DFT results

| formula | symmetry | theory | remark | result |
|---|---|---|---|---|
| CuTlTe2 | P-4m2 | WC | - | unit cell volume (4 atoms) 126.5 Å³; volume per atom 31.63 Å³ |
| monoclinic disodium octaborate | P2₁/c, monoclinic | BEEF-vdW | - | volume of the conventional unit cell 1019 Å³; number of atoms in the cell 92; volume per atom 11.08 Å³ |
| γ-titanium aluminide | - | PBEsol | - | volume of the conventional unit cell 31.53 Å³; number of atoms in the cell 2 |
| AgCuS | Ima2 | r2SCAN+D3(BJ) | - | volume of the conventional unit cell (24 atoms) 448.5 Å³ |
| orthorhombic Bi₃SbS₆ | Cmc2₁, orthorhombic | HSE06 | - | cell volume (Z = 4) 1087 Å³; volume per atom 27.17 Å³ |
| monoclinic lanthanum ditelluride | C2/m, monoclinic | LDA | - | cell volume V (12 atoms) 416.9 Å³ |
| cubic FeNi₃ | Fm-3m, cubic | EAM (force field) | - | unit cell volume 172.7 Å³; number of formula units Z 4 |
| In2SnS | I-42d | PBEsol+D3 | - | conventional cell volume 473.8 Å³; number of formula units Z 4; volume per atom 29.62 Å³ |
| La2Rh3ZnSn4 | P-4m2 | r2SCAN | - | unit cell volume (10 atoms) 221.9 Å³; volume per atom 22.19 Å³ |
| hexagonal NbYCN | P-6m2, hexagonal | PET-MAD-S 1.6 (machine-learned potential) | - | unit cell volume 102.4 Å³; number of atoms in the cell 8 |
| wurtzite CdTe | P63mc | Stillinger-Weber (force field) | - | cell volume (4 atoms) 135.9 Å³; volume per atom 33.98 Å³ |
| Y4PTe3 | I4/mmm | r2SCAN+rVV10 | - | volume of the conventional unit cell (16 atoms) 440.5 Å³ |
| Sc2Zn | I4/mmm | r2SCAN | - | volume of the conventional unit cell (Z = 2) 125.7 Å³ |
| Mg8In | I4/mmm | r2SCAN | - | unit cell volume 402.9 Å³; number of formula units Z 2; volume per atom 22.38 Å³ |
| anti-ReO3 copper nitride | - | PBEsol | - | unit cell volume (4 atoms) 54.26 Å³; volume per atom 13.56 Å³ |
| Rb2TaNbO6 | P4mm | r2SCAN | - | unit cell volume (10 atoms) 162.1 Å³; volume per atom 16.21 Å³ |
| monoclinic Mg₂BaAs₂ | C2/m, monoclinic | LDA | - | unit cell volume 256.7 Å³; number of atoms in the cell 10; volume per atom 25.67 Å³ |
| orthorhombic Cd₄SSeTe₂ | Pmm2, orthorhombic | rVV10 | - | unit cell volume 216.0 Å³; number of formula units Z 1; volume per atom 27.01 Å³ |
| monoclinic Y₃LaGePTe₂ | Pm, monoclinic | PET-OMat-S (machine-learned potential) | - | unit cell volume 224.1 Å³; number of atoms in the cell 8; volume per atom 28.01 Å³ |
| trigonal Be₂MgP₂ | P-3m1, trigonal | r2SCAN | - | conventional cell volume 71.35 Å³; number of atoms in the cell 5 |
| orthorhombic NiNbTa | Fddd, orthorhombic | r2SCAN | - | unit-cell volume (48 atoms) 745.1 Å³; volume per atom 15.52 Å³ |
| tetragonal Ba₂SO | P4/mmm, tetragonal | PBEsol | - | unit-cell volume (4 atoms) 107.8 Å³ |
| K2GeO2F2 | I4/mmm | r2SCAN | - | unit cell volume 187.3 Å³; number of formula units Z 2; volume per atom 13.38 Å³ |
| Mg2VIr3 | Cmmm | r2SCAN | - | cell volume V 343.4 Å³; number of atoms in the cell 24 |
| tetragonal Cu₂NiPt | P4/mmm, tetragonal | PET-OMat-S (machine-learned potential) | - | volume of the conventional unit cell (4 atoms) 50.25 Å³ |
| monoclinic MoAlO₅ | C2/c, monoclinic | r2SCAN+U | - | cell volume (Z = 4) 378.0 Å³ |
| InBi | P63/mmc | PBE+D3(BJ) | - | unit cell volume (Z = 2) 120.8 Å³ |
| trigonal Bi₂Cs₃I₆Cl₃ | P-3m1, trigonal | vdW-DF3-opt2 | - | unit cell volume 578.8 Å³; number of atoms in the cell 14 |
| epsilon-titanium hydride | - | PET-MAD-S 1.6 (machine-learned potential) | doubtful: it relaxed to a cell whose proportions differ from the given one's by over 8% | cell volume 43.34 Å³; number of atoms in the cell 6 |
| MgRuP | Pnma | r2SCAN | - | volume of the unit cell 174.8 Å³; number of atoms in the cell 12 |
| monoclinic CuPbKCl₄ | P2₁/m, monoclinic | r2SCAN+rVV10 | - | volume of the unit cell 352.0 Å³; number of atoms in the cell 14; volume per atom 25.14 Å³ |
| tetragonal In₄La₃Ge | I4/mcm, tetragonal | r2SCAN | - | volume of the conventional unit cell (32 atoms) 917.4 Å³ |